Computed values

PbHgGa2I8 [C2/m] was studied in r²SCAN+rVV10, where its ΔE_hull equals 67 meV per atom, its cohesive energy (E_coh) equals 2.28 eV per atom, its ρ_calc equals 5.11 g/cm^3 and its ΔH_f (incl. SOC) equals -0.451 eV per atom. Within r2SCAN meta-GGA, Mg3Pd2In2 [R-3m] is found to have a bulk resistivity times mean free path along the axis where the product is largest of 36.9 ×10⁻¹⁶ Ω m².